First-principles data

optB88-vdW run on Hf3MoS5Te3 (space group P3m1, trigonal) finished: unit cell volume (Z = 1) = 293.7 Å³